formula, theory, remark, zero-frequency dielectric constant
amorphous Ti29Ba27Zr24Hf20 oxide, r2SCAN meta-GGA, a learned potential made the glass, 18.082
"a-Te-Se-Ge (32 at.% Se and 31 at.% Ge, balance Te)", r2SCAN meta-GGA, a learned potential made the glass, 18.107
amorphous Al62Mg23Si15 oxide, r2SCAN meta-GGA, a learned potential made the glass, 8.283
"amorphous tantalum titanium niobium oxide (Ti/(Ta+Ti+Nb) = 0.35, Nb/(Ta+Ti+Nb) = 0.15)", r2SCAN meta-GGA, a learned potential made the glass, 21.8
a-AsSe9, r2SCAN meta-GGA, a learned potential made the glass, 8.78
"a-Se-Sb-Te (35 at.% Sb and 27 at.% Te, balance Se)", r2SCAN+rVV10, a learned potential made the glass, 42.0
"amorphous lanthanum aluminum strontium silicon oxide (Al/(La+Al+Sr+Si) = 0.23, Sr/(La+Al+Sr+Si) = 0.16, Si/(La+Al+Sr+Si) = 0.07)", r2SCAN meta-GGA, a learned potential made the glass, 19.808
amorphous Nb65Ti35 oxide, r2SCAN meta-GGA, a learned potential made the glass, 26.594
"amorphous tin indium aluminum oxide (In/(Sn+In+Al) = 0.21, Al/(Sn+In+Al) = 0.17)", r2SCAN meta-GGA, a learned potential made the glass, 15.480
"a-Se-Sb-Ge-Sn (16 at.% Sb, 15 at.% Ge and 7 at.% Sn, balance Se)", r2SCAN meta-GGA, a learned potential made the glass, 18.726
"amorphous silicon yttrium strontium oxide (Y/(Si+Y+Sr) = 0.24, Sr/(Si+Y+Sr) = 0.08)", r2SCAN meta-GGA, a learned potential made the glass, 7.707
"amorphous zinc silicon tin oxide (Si/(Zn+Si+Sn) = 0.28, Sn/(Zn+Si+Sn) = 0.17)", r2SCAN meta-GGA, a learned potential made the glass, 10.8
"amorphous strontium silicon aluminum oxide (Si/(Sr+Si+Al) = 0.32, Al/(Sr+Si+Al) = 0.3)", r2SCAN meta-GGA, a learned potential made the glass, 8.713
"amorphous silicon calcium magnesium oxide (Ca/(Si+Ca+Mg) = 0.39, Mg/(Si+Ca+Mg) = 0.11)", r2SCAN meta-GGA, a learned potential made the glass, 8.043
a-ZTO (Sn:Zn = 57:43), r2SCAN meta-GGA, a learned potential made the glass, 14.956
amorphous Zn80In11Si9 oxide, r2SCAN meta-GGA, a learned potential made the glass, 11.9